DFT results

## MnNbSi (space group P-62m), double counting: fixed, kelvin: 600
PBEsol+DMFT at 600 K with a fixed double counting results
magnetic ions' share of the states at the poorer edge of the gap by DMFT, taken as 0 if there is no gap or a wide band sets it: 0.0 %
mean lasting moment of the Mn atoms by DMFT: 1.6 μB

## CdS<sub>2</sub>Zn (space group P-4m2)
SCAN results
volume: 22.0 Å³ per atom

## GaS<sub>2</sub>Zr (space group P6<sub>3</sub>/mmc)
DFT (r2SCAN) results
shear modulus: 22 GPa
Young's modulus: 56 GPa

## Al<sub>3</sub>As<sub>4</sub>In (space group P-43m)
DFT (PBEsol) results
energy of formation: -0.37 eV per atom

## BrGaSe<sub>3</sub>Zn<sub>2</sub> (space group P1)
hybrid DFT (HSE06) results
theoretical least direct gap: 2.81 eV

## Cu<sub>2</sub>HMoPd<sub>3</sub> (space group P4/mmm)
DFT (r2SCAN) results
energy above competing phases: 41 meV/atom
states at Fermi level: 0.45 per eV per atom

## CMo<sub>2</sub>N<sub>2</sub>Nb (space group P3m1)
PET-OMat-S (machine-learned potential) results
energy of formation: -0.53 eV per atom

## beta-cristobalite silicon dioxide (space group I-42d)
DFT (r2SCAN) results
lattice constant a: 4.962 Å
lattice constant c: 7.325 Å
density: 2.212 g/cm³
mean distance to the nearest neighbour: 1.613 Å
shortest distance from O to its first shell of neighbours: 1.613 Å
longest distance from O to its first shell of neighbours: 1.613 Å
experiment: a = 5.07, c = 7.17 Å (β-cristobalite); SiO2 (hexagonal quartz-like): density 2.65 g/cm³

## Te<sub>4</sub>V<sub>5</sub> (space group C2/m), wavelength: 633, thickness: 10
DFT (r2SCAN) results
reflectance at 633 nm: 38 %
plasmonic quality −ε1/ε2 at 633 nm: 0.00
lightness L*: 68
redness a*: 0.00
yellowness b*: -1
chroma C*: 1

## ErTa4C5 (space group R-3m)
DFT (r2SCAN) results
shear modulus: 208 GPa
Young's modulus: 504 GPa

## Ba<sub>4</sub>O<sub>10</sub>Ru<sub>3</sub> (space group Cmce)
DFT (r2SCAN) results
density: 6.69 g/cm³
energy above competing phases: -15 meV/atom
cohesive energy: 5.43 eV/atom

## F<sub>6</sub>LuRb<sub>3</sub> (space group P2<sub>1</sub>/c)
DFT (r2SCAN) results
density: 4.44 g/cm³
cohesive energy: 4.73 eV/atom